Ti$_{6}$Al$_{3}$CN$_{2}$ [C2/m] / PET-OMAD-S (machine-learned potential) / volume of the conventional unit cell (Z = 2): 315.8 Å³
CuAl [P6/mmm] / hybrid DFT (HSE06) / volume of the conventional unit cell (6 atoms): 91.18 Å³